Calculated properties

1. Ge3Sb4Sn (P-3m1): PBE unit cell volume 209.2 Å³, number of formula units Z 1, volume per atom 26.15 Å³
2. AlCY (Cmcm): PBEsol unit cell volume (12 atoms) 191.5 Å³, volume per atom 15.95 Å³
3. Zn2SnSiSb4 (I-4): r²SCAN unit cell volume (16 atoms) 470.9 Å³
4. Cl3EuK (R-3): r2SCAN+rVV10 unit cell volume (hexagonal axes) 971.7 Å³, number of formula units Z 6